First-principles data

formula, space group, case, method, enthalpy of mixing [meV atom⁻¹], interaction parameter Ω [eV per shared site], theoretical density [g cm⁻³], excess volume over the linear Vegard interpolation between end members [%]
In0.875Co0.125Sb, F-43m, random alloy, r2SCAN+rVV10, 14.6, 0.267, 5.74, 0.4